Computed values

When interstitial Zn in ZnCN2 in I-42d is calculated with r2SCAN with HSE06 band edges (remark: further charges may be stable), the transition level ε(2+/0) measured from the VBM is 2.71 eV and the transition level ε(2+/0) measured down from the CBM is 2.19 eV.
We ran r2SCAN+rVV10 on C4H5ErN2O7S in P21/c and found that its stacking period per layer in the parent crystal is 10.51 Å and its shortest interatomic distance between layers is 2.20 Å.
When an O interstitial (O_i) in CaSe2O5 in Pbca (defect formation energy minimized over growth conditions) is calculated with r2SCAN with HSE06 band edges, the formation energy at the VBM for charge state +2 is 1.85 eV, the formation energy at the VBM for charge state +1 is 1.84 eV, the formation energy at the VBM for charge state 0 is 2.82 eV, the formation energy at the VBM for charge state -1 is 3.94 eV and the formation energy at the VBM for charge state -2 is 6.42 eV.
We ran r2SCAN+rVV10 on C5H3AgBrNO3S in C2/c and found that its per-atom electron population of the occupied Br(4p) states is 5.0 and its mean energy of the filled bromine 4p states measured from the valence band edge is -3.14 eV.
We ran r2SCAN+rVV10 on Nd5AgTe4 in Immm and found that its mean atomic volume is 31.3 Å3/atom.
When Nb3Ni4 in I4/mmm is calculated with r2SCAN meta-GGA, the mean atomic volume is 13.8 Å3/atom.
When Sr2Au in Fm-3m is calculated with HSE06 hybrid DFT (remark: without LO-TO splitting), the highest optical phonon frequency at Γ is 121 1/cm.
We ran r2SCAN meta-GGA on Sr2Pt2In in C2/c and found that its elastic modulus c46 is 2.4 GPa.
We ran PET-OMat-S (machine-learned potential) on W6Mo3Cr3C7N5 in P1 and found that its polycrystalline transverse sound velocity is 4.403 km/s and its θD from elastic constants is 676.4 K.
We ran r2SCAN meta-GGA on Rb3Sc(PO4)2 in P-3m1 and found that its high-frequency dielectric constant is 2.80, its min. optical phonon freq. (Γ point) is -21 1/cm and its highest zone-centre phonon wavenumber with the longitudinal-optical (LO) correction is 1154 1/cm.
We ran r2SCAN meta-GGA on MgPt2Cu in Cmmm and found that its mean Mg Bader volume is 4.9 Å3, its mean Pt Bader volume is 20.8 Å3 and its mean Cu Bader volume is 10.9 Å3.
We ran r2SCAN meta-GGA on Ba3Ho2Cu2PtO10 in C2/m and found that its elastic modulus c11 is 244 GPa, its elastic modulus c12 is 79.6 GPa, its elastic modulus c13 is 90.0 GPa, its elastic modulus c22 is 224 GPa, its elastic modulus c23 is 64.4 GPa and its elastic modulus c33 is 163 GPa.
When LaMoO4 in C2/c is calculated with r2SCAN+U shifted to the HSE06 gap, the index of refraction at 589 nm along a principal axis tilted 39° from a is 2.34, the real part of the refractive index at 589 nm with the electric field 21° off the b axis is 2.37 and the n (λ = 589 nm, E at 10° to c) is 2.42.
When C5H8NO4Tl in P21 is calculated with r2SCAN+rVV10 shifted to the HSE06 gap, the n (λ = 589 nm, E at 32° to c) is 1.72, the index of refraction at 589 nm along a principal axis tilted 47° from a is 1.76 and the refractive index n along [010] at λ = 589 nm is 1.78.
We ran r2SCAN meta-GGA on the (0001) surface of Y3ScAl8 in R3m (top layer 3 Al, then Y, Al, Y, 3 Al and Sc) and found that its workfunction is 4.43 eV.
When Nd2Ga7 in Fm-3m is calculated with r2SCAN meta-GGA, the calculated density is 6.97 g/cm³, the decomposition energy ΔEd (compound minus competing phases) is 93 meV/atom and the total density of states (TDOS) at EF is 0.42 per eV per atom.
When K2Gd2Sb2Se9 in C2/m is calculated with r2SCAN+rVV10, the E_hull is 0.0 meV/atom, the atomisation energy per atom is 3.89 eV/atom, the calculated density is 5.36 g/cm³ and the heat of formation with spin-orbit effects included is -1.196 eV/atom.
When holes in Ca4GeSi in R-3m is calculated with r2SCAN+SOC (remark: The undoped crystal's own electrons and holes change the coefficient by 10 μV/K or more up to 10¹⁹ per cm³ at 600 K and up to 10²⁰ at 900 K, and the second set's often at heavier doping and lower temperature too. Those values, of which some even have their sign reversed, hang on the gap, and on giving electrons and holes the same relaxation time. r2SCAN usually makes a gap too narrow), the Seebeck coefficient at 900 K and a carrier concentration of 1e+18 cm⁻³ is -338 uV/K, the Seebeck coefficient at 900 K and a carrier concentration of 1e+19 cm⁻³ is -133 uV/K, the Seebeck coefficient at 900 K and a carrier concentration of 1e+20 cm⁻³ is 475 uV/K and the Seebeck coefficient at 900 K and a carrier concentration of 1e+21 cm⁻³ is 318 uV/K.
We ran r2SCAN meta-GGA on Li3CuP3 in C2/m and found that its per-atom electron population of the occupied Cu(3d) states is 9.7, its DOS-weighted average of E − EF over occupied Cu 3d states is -3.58 eV, its per-atom electron population of the occupied P(3p) states is 4.1 and its DOS-weighted average of E − EF over occupied P 3p states is -3.84 eV.
When Li2CdSn in F-43m is calculated with r2SCAN meta-GGA, the Li–Cd nearest-neighbor distance is 2.93 Å and the Li–Sn nearest-neighbor distance is 2.93 Å.
We ran r2SCAN meta-GGA on NaNd(SO4)2 in P-1 and found that its K/G is 2.10, its longitudinal sound velocity is 5.26 km/s, its vt is 2.84 km/s, its Debye-averaged speed of sound is 3.17 km/s, its Debye temperature (ΘD) is 403 K and its minimum phonon thermal conductivity is 1.1 W/(m K).
When MnNiPdAl in I-4m2 is calculated with r2SCAN meta-GGA, the net magnetization is 1.02 T and the spin polarization ratio at the Fermi level is -10 %.
We ran HSE06 hybrid DFT on LaNiSn in P63/mmc and found that its heat of formation is -0.62 eV/atom.
We ran r2SCAN with HSE06 band edges on a vacant Lu site (VLu) in LuYO2(O2) in Cm (remark: further charges may be stable) and found that its 300 K emission peak width (FWHM) for capture of a CBM electron by the -2 charge state is 0.82 eV.
When the (100) surface of LaAg2Al2 in P4/nmm (6.6-Å-thick slab) is calculated with HSEsol, the average DOS within approximately ±0.2 eV of the Fermi level is 0.605 states/eV per atom.
When Cs2CuI2Br4 in I4/mmm is calculated with r2SCAN+rVV10, the CBM effective mass is 0.96 mₑ.
When NiPaIrO6 in P42nm is calculated with r2SCAN+U, the Ir–O nearest-neighbor distance is 1.92 Å, the Ni–O nearest-neighbor distance is 2.03 Å and the Pa–O nearest-neighbor distance is 2.15 Å.
We ran r2SCAN meta-GGA on CaAl2S4 in Pnma (300 K) and found that its intragrain lattice thermal conductivity along a for a grain size of 100 nm is 2.0 W/(m K), its intragrain lattice thermal conductivity along b for a grain size of 100 nm is 2.8 W/(m K) and its κL ∥ c (within one 100 nm grain) is 3.1 W/(m K).
When La6Au3Cd2Cu10Sn9 in C2 (middle pair) is calculated with r2SCAN+SOC, the average DOS within approximately ±0.4 eV of the Fermi level is 0.402 states/eV per atom.
When CsAuSe3 in C2/c is calculated with HSE06 hybrid DFT, the computed minimum direct band gap is 2.03 eV, the computed band gap including spin-orbit coupling is 1.71 eV and the computed SOC-corrected minimum direct gap is 1.96 eV.
We ran r2SCAN+rVV10 on Na2GaAlSe4 in I-4 and found that its electric field gradient Vzz at Ga is 3.07 ×10²¹ V/m², its ηQ(Ga) is 0.00, its magnitude of the Ga quadrupole coupling constant is 12.7 MHz, its highest zero-field quadrupole resonance frequency of the Ga nuclei is 6.35 MHz, its electric field gradient Vzz at Al is 1.44 ×10²¹ V/m² and its ηQ(Al) is 0.00.
When Tl3AsO4 in P63 is calculated with r2SCAN meta-GGA, the elastic modulus c11 is 16.2 GPa, the elastic modulus c12 is 3.0 GPa, the elastic modulus c13 is 9.5 GPa, the elastic modulus c33 is 31.2 GPa and the elastic modulus c44 is 13.5 GPa.